Sr2ZrSnO6 (Pmm2)
functional: PBEsol
unit-cell volume (Z = 1): 137.9 Å³

GaScN2 (P-3m1)
functional: rev-vdW-DF2
unit-cell volume: 98.24 Å³
number of atoms in the cell: 8

MoNiSi (F-43m)
functional: PBEsol
unit-cell volume (Z = 4): 170.4 Å³

spinel magnesium gallate
functional: r²SCAN
unit-cell volume (Z = 8): 586.8 Å³
volume per atom: 10.48 Å³

RbCrSe2 (P-3m1)
functional: SevenNet-0 (machine-learned potential)
unit-cell volume: 101.7 Å³
number of atoms in the cell: 4

RbReF6 (R-3m)
functional: r²SCAN
unit-cell volume (hexagonal axes, Z = 3): 397.2 Å³

CsRbPdSi2 (P3m1)
functional: HSE12
unit-cell volume (5 atoms): 218.2 Å³
volume per atom: 43.65 Å³

BiCuO2 (R-3m)
functional: HSE06
unit-cell volume (hexagonal axes): 206.2 Å³
number of formula units Z: 3

perovskite potassium magnesium fluoride
functional: vdW-DF3-opt2
unit-cell volume: 63.85 Å³
number of formula units Z: 1

Ta2NiTeSe4 (Cmcm)
functional: r²SCAN+rVV10
unit-cell volume: 738.6 Å³
number of formula units Z: 4

Al2O2Se (I4/mmm)
functional: PBE
unit-cell volume: 126.5 Å³
number of formula units Z: 2

Bi2S2Se (R-3m)
functional: vdW-DF3-opt2
unit-cell volume (hexagonal axes, Z = 3): 402.6 Å³